{"formula": "CoTi3V4S14", "sg": "P3", "xc": "DFT (r2SCAN)", "density ρ [g cm⁻³]": 3.59, "energy above the lowest-energy combination of other phases [meV/atom]": 32, "cohesive energy of the solid [eV atom⁻¹]": 4.79}
{"formula": "FeNiTa metallic glass (atomic ratio Fe:Ni:Ta = 57:27:16)", "xc": "DFT (r2SCAN)", "remark": "a learned potential made the glass; some cells are partly ordered", "density ρ [g cm⁻³]": 10.1}
{"formula": "orthorhombic LiGaSe2", "xc": "DFT (r2SCAN)", "density ρ [g cm⁻³]": 4.15, "energy above the lowest-energy combination of other phases [meV/atom]": -81, "cohesive energy of the solid [eV atom⁻¹]": 3.42, "measured": "density 4.24 g/cm³ (single crystal, calculated from X-ray cell)"}
{"formula": "RbSi2O4(OH)", "sg": "C2/m, monoclinic", "xc": "DFT (r2SCAN)", "density ρ [g cm⁻³]": 2.79, "energy above the lowest-energy combination of other phases [meV/atom]": -12, "cohesive energy of the solid [eV atom⁻¹]": 5.53}
{"formula": "hafnium niobium oxide HfNb2O5", "sg": "P-1, triclinic", "xc": "DFT (r2SCAN)", "density ρ [g cm⁻³]": 6.52, "energy above the lowest-energy combination of other phases [meV/atom]": 140, "cohesive energy of the solid [eV atom⁻¹]": 7.08}
{"formula": "barium zirconium tungsten oxide Ba12Zr9W2O36", "sg": "Cmmm, orthorhombic", "xc": "DFT (r2SCAN)", "density ρ [g cm⁻³]": 6.42, "energy above the lowest-energy combination of other phases [meV/atom]": 29, "cohesive energy of the solid [eV atom⁻¹]": 6.69}
{"formula": "Ba4Sn2SiGe9", "sg": "Cm", "xc": "DFT-PBEsol", "density ρ [g cm⁻³]": 6.212, "mean nearest-neighbour distance [angstrom]": 2.784, "lattice parameter a [angstrom]": 11.16, "b [angstrom]": 10.98, "c-axis lattice parameter [angstrom]": 8.458, "β angle of the conventional unit cell [degrees]": 130.8}
{"formula": "ScSb3Ga4O12", "sg": "P2, monoclinic", "xc": "hybrid DFT (HSE06)", "density ρ [g cm⁻³]": 5.594, "mean nearest-neighbour distance [angstrom]": 1.888, "lattice parameter a [angstrom]": 4.961, "b [angstrom]": 9.985, "c-axis lattice parameter [angstrom]": 5.283, "β angle of the conventional unit cell [degrees]": 92.17}
{"formula": "Mn3Ga intermetallic", "sg": "I4/mmm, tetragonal", "xc": "DFT (r2SCAN)", "density ρ [g cm⁻³]": 6.76, "energy above the lowest-energy combination of other phases [meV/atom]": 9, "cohesive energy of the solid [eV atom⁻¹]": 3.29, "measured": "density 7184 kg/m³, or 7.184 g/cm³ (tetragonal, 300 K, from X-ray cell)"}
{"formula": "barium bismuth oxide Ba5Bi2O2", "sg": "P4/mmm, tetragonal", "xc": "r2SCAN+rVV10", "density ρ [g cm⁻³]": 6.19, "energy above the lowest-energy combination of other phases [meV/atom]": 42, "cohesive energy of the solid [eV atom⁻¹]": 4.37}
{"formula": "iron iridium gallium germanide FeIrGaGe", "sg": "F-43m, cubic", "xc": "DFT (r2SCAN)", "density ρ [g cm⁻³]": 11.93, "energy above the lowest-energy combination of other phases [meV/atom]": 249, "cohesive energy of the solid [eV atom⁻¹]": 4.70, "N(E_F) [per eV per atom]": 0.35}
{"formula": "K2Nb3VO11", "sg": "P1", "xc": "DFT (r2SCAN)", "density ρ [g cm⁻³]": 4.67, "energy above the lowest-energy combination of other phases [meV/atom]": 48, "cohesive energy of the solid [eV atom⁻¹]": 6.06}